| formula | space group | functional | volumetric mass density [g/cm3] | decomposition energy (negative if stable) [meV per atom] |
|---|---|---|---|---|
| AlLi2Mg | F-43m | DFT-HSE06 | 1.49 | 27 |